ZnHfF6 in R-3, #148
functional: r²SCAN+rVV10
volume: 13.3 Å³ per atom

Ti2PdPtCu2Al2 in P-4m2
functional: DFT-r2SCAN
volume: 14.3 Å³ per atom